PET-MAD-S 1.6 (machine-learned potential) gives the barium silver fluoride BaAgF<sub>6</sub> (space group R-3m, #166) a unit-cell volume (hexagonal axes, Z = 3) of 353.9 Å³.